L10 NiPt (P4/mmm)
functional: GGA-PBEsol
conventional cell volume (2 atoms): 25.52 Å³
volume per atom: 12.76 Å³

C1 Ga2 Mo2 (P6₃/mmc)
functional: GGA-PBEsol
unit-cell volume (10 atoms): 142.3 Å³

C1 Sn1 (R3m)
functional: GGA-PBEsol
cell volume V (hexagonal axes): 859.7 Å³
number of formula units Z: 27

Sc2AlInN4 (Pm)
functional: r²SCAN
volume of the conventional unit cell (8 atoms): 109.0 Å³

Cu1 Hf1 (P4/nmm)
functional: rev-vdW-DF2
unit cell volume (Z = 2): 66.68 Å³

Co2 O5 Rb2 (Cccm)
functional: r²SCAN
cell volume V (36 atoms): 720.0 Å³
volume per atom: 20.00 Å³

Ce3Al (P63/mmc)
functional: revPBE
unit cell volume: 213.4 Å³
number of atoms in the cell: 8
volume per atom: 26.67 Å³

C1 Mo1 N3 Ta3 (Imm2)
functional: r2SCAN+rVV10
unit cell volume: 169.9 Å³
number of atoms in the cell: 16
volume per atom: 10.62 Å³

Pt5 Ta3 W2 (P4/mmm)
functional: PET-OMAD-S (machine-learned potential)
conventional cell volume: 154.8 Å³
number of formula units Z: 1

face-centered cubic Au
functional: GGA-PBE
cell volume: 71.75 Å³
number of atoms in the cell: 4

Co3NiCu2 (Cm)
functional: MACE-MPA-0 (machine-learned potential)
cell volume (Z = 2): 135.5 Å³

Ag2SiO3 (P212121)
functional: r²SCAN
unit-cell volume: 962.6 Å³
number of atoms in the cell: 72

Co1 Ru1 Sc4 (P4/mmm)
functional: SevenNet-0 (machine-learned potential)
conventional cell volume: 118.2 Å³
number of formula units Z: 1

Ca5 F4 N4 Sr3 (Cm)
functional: GGA-PBEsol
unit cell volume: 529.5 Å³
number of formula units Z: 2

Hf1 Nb2 Ta2 (C2/m)
functional: mBEEF
unit-cell volume: 180.9 Å³
number of formula units Z: 2

wurtzite GaN
functional: MS2
volume of the unit cell: 47.35 Å³
number of atoms in the cell: 4